Crystal & Symmetry & System & Functional & Remark & Result \\
\hline
Na8UO6 & R-3 & at 600 K & r2SCAN+rVV10 & - & median free path of the heat carriers 23 nm; median group speed of heat-conducting phonon modes 2.8 km/s; τ$_{median}$ of heat-conducting phonons 5.9 ps \\
In2GaSn3 & C2/m & - & r²SCAN & - & indium 5s occupation number per atom 1.3; DOS-weighted average of E − E$_F$ over occupied In 5s states -5.02 eV; indium 5p occupation number per atom 1.8; DOS-weighted average of E − E$_F$ over occupied In 5p states -3.54 eV; gallium 4s occupation number per atom 1.2; DOS-weighted average of E − E$_F$ over occupied Ga 4s states -6.20 eV \\
Ba8Pt3S & R-3m & - & r2SCAN+rVV10 & - & cohesive energy per atom 4.15 eV atom⁻¹; crystal density 5.26 g/cm3; formation energy E$_f$ calculated with spin–orbit coupling (SOC) -0.840 eV atom⁻¹ \\
Cs$_4$TeCl$_2$ & No. 65 & - & r2SCAN+rVV10 & - & crystal density 3.56 g/cm3; cohesive energy per atom 2.90 eV atom⁻¹ \\
Ru-Al compound Ru$_2$Al$_3$ & No. 139 & Ru 3d, reference: ruthenium, in space group 194 & r²SCAN & - & binding energy E$_B$ (E$_F$ = 0) 279.15 eV; XPS chemical shift -0.85 eV; core-level binding energy shift due to initial-state effects -1.22 eV; final-state relaxation component of ΔBE 0.38 eV \\
Ba-Sr-Mg compound Ba$_6$Sr$_3$Mg & No. 11 & - & r²SCAN & - & elastic constant C$_{44}$ 5.1 GPa; elastic constant C$_{55}$ 4.2 GPa; elastic constant C$_{66}$ 5.3 GPa; elastic constant C$_{15}$ -0.6 GPa; elastic constant C$_{25}$ 0.0 GPa; elastic constant C$_{35}$ 0.0 GPa \\
scandium indium aluminum nitride ScIn$_2$AlN$_4$ & No. 12 & - & GGA-PBEsol & - & lowest optical phonon frequency at Γ (imaginary shown as negative) 129.0 1/cm; mean high-frequency relative permittivity 8.512; n$_∞$ (orientational average) 2.917 \\
Dy$_2$OS$_2$ & No. 14 & sulfur interstitial, in the growth that favours it most & r2SCAN with HSE06 band edges & further charges may be stable & energy of formation for net charge +2 with the electron chemical potential at the VBM 0.50 eV; energy of formation for net charge +1 with the electron chemical potential at the VBM 1.06 eV; energy of formation for net charge 0 with the electron chemical potential at the VBM 1.46 eV; energy of formation for net charge -1 with the electron chemical potential at the VBM 4.15 eV; energy of formation for net charge -2 with the electron chemical potential at the VBM 6.56 eV \\
Sc$_3$Rh$_3$GeAs$_2$ & No. 189 & - & r²SCAN & - & mean atoms-in-molecules (AIM) charge on Sc 1.61 e; mean atoms-in-molecules (AIM) charge on Rh -0.78 e; mean atoms-in-molecules (AIM) charge on Ge -0.12 e; mean atoms-in-molecules (AIM) charge on As -1.18 e \\
La-In compound LaIn & No. 63 & - & r²SCAN & - & ε$_2$^inter(3 eV) 11; ε$_2$^inter(5 eV) 7.6 \\
lithium calcium magnesium chloride Li$_2$CaMgCl$_6$ & No. 146 & - & EV93 & - & CBM effective mass 1.48 m0 \\
amorphous Ta0.8Dy0.2O2.3 on 4H-SiC & - & - & r2SCAN with hybrid band edges & a learned potential made the glass; this method failed a lab check: barrier for electrons; 4f levels left out & CBO (barrier for electrons) 0.211 eV \\
Co-Ni-Rh compound CoNi$_2$Rh$_9$ & No. 123 & - & r²SCAN & - & magnetisation μ$_{0M}$ 0.67 T; spin polarization P at the Fermi energy -32 % \\
LuRh4B4 & I41/acd & - & r²SCAN & - & volume-normalized absorption cross section of a small nanosphere in water (400–700 nm) 14 μm²/μm³; volume-normalized absorption cross section of a small nanosphere in water (700–1350 nm) 5.6 μm²/μm³ \\
Sr2ScNbO6 & Fm-3m & on the lattice of Sr2AlNbO6 & r2SCAN+D3(BJ)-ATM & - & lowest optical phonon frequency at Γ (imaginary shown as negative) -203.9 1/cm; mean high-frequency relative permittivity 4.505; n$_∞$ (orientational average) 2.123; Δn (n$_e$ − n$_o$) 0.000 \\
Y-Au compound Y$_5$Au & No. 12 & - & r²SCAN & - & net spin moment μ$_S$ from a spin-orbit calculation 1.44 μB per formula unit \\